Crystal & Space group & System & Theory & Remark & Result \\
\hline
K2SnHfTe3Se & Pm & - & mBEEF & - & E_form -0.95 eV atom⁻¹ \\
Sr2BiInO6 & P2_1/c & - & DFT-r2SCAN & - & modulus of elasticity in shear 65 GPa; Young's modulus 168 GPa \\
Sr2Cu(PO4)2(001) surface & C2/m & terminated by O over O and Sr, from the bulk band edges & DFT-HSE06 & - & surface EA 3.20 eV \\
YV2Al20(111) surface & Fd-3m & terminated by 3 Al over 3 Al and 6 Al & DFT-r2SCAN & - & workfunction 4.47 eV \\
wurtzite BP & - & p-type transport & r2SCAN + spin-orbit coupling & - & thermopower S with 1e+18 carriers/cm³ at 900 K 585 uV/K; thermopower S with 1e+19 carriers/cm³ at 900 K 391 uV/K; thermopower S with 1e+20 carriers/cm³ at 900 K 202 uV/K; thermopower S with 1e+21 carriers/cm³ at 900 K 71 uV/K \\
Zr2PdH2(101) surface & I4/mmm & terminated by H over Zr & DFT-r2SCAN & - & workfunction 3.76 eV \\
Be4Te3Se & P-4m2 & point defect Sb_Te, site 1a at 0 0 0 & r2SCAN with HSE06 band edges & - & (-/0) thermodynamic transition level above the valence band edge 0.47 eV; (-/0) thermodynamic transition level below the conduction band edge 2.16 eV \\
spinel MgSc2S4 & - & point defect S_i & DFT-HSE06 & further charges may be stable & (0/2+) thermodynamic transition level above the valence band edge 0.48 eV; (0/2+) thermodynamic transition level below the conduction band edge 2.15 eV \\
InAl4PAs4 & R3m & - & AM05 & - & harmonic average of the effective mass of holes over crystal directions 0.246 mₑ \\
AuGeS & Pmn2_1 & at 600 K & DFT-r2SCAN & metallic, and in good metals electrons carry most of the heat; the lattice part leaves out scattering by electrons, so may be too high & single-grain lattice thermal conductivity κ_l (a axis, 100 nm grain) 1.3 W m⁻¹ K⁻¹; single-grain lattice thermal conductivity κ_l (b axis, 100 nm grain) 0.99 W m⁻¹ K⁻¹; phonon thermal conductivity in the c direction inside one 100 nm grain 1.4 W m⁻¹ K⁻¹ \\
Sr2InBiN & P4/mmm & - & r2SCAN+rVV10 & - & plasma energy ħω_p 3.19 eV; root mean square (RMS) electron velocity on the Fermi surface 8.35 ×10⁵ m/s; λ × ρ_0 42.1 ×10⁻¹⁶ Ω m²; ħω_p,min 2.09 eV; largest principal plasma frequency 4.66 eV; ρλ product along the best axis 21.1 ×10⁻¹⁶ Ω m² \\
GeSSe & Pmm2 & - & optB88-vdW & doubtful: it relaxed to a cell whose proportions differ from the given one's by over 8% & lowest optical-branch frequency at the BZ center (negative for an imaginary mode) 73.62 cm^-1 \\
CsCl-type SmZn & - & - & DFT-r2SCAN & - & real part of the relative permittivity at 633 nm -1.5; ε_2 at 633 nm 21 \\
La4PdIn & C2/c & - & DFT-r2SCAN & - & indium 5s occupation number per atom 1.2; centre of gravity of the occupied In 5s states with respect to the Fermi energy -5.35 eV; indium 5p occupation number per atom 2.1; centre of gravity of the occupied In 5p states with respect to the Fermi energy -1.26 eV \\
sulvanite Cu3VS4(111) surface & P-43m & terminated by V over 3 S, from the bulk band edges & DFT-r2SCAN & - & surface EA 3.19 eV \\
Ca3AgIn2(110) surface & P4/mmm & 13.1 Å film & DFT-r2SCAN & - & workfunction 3.22 eV \\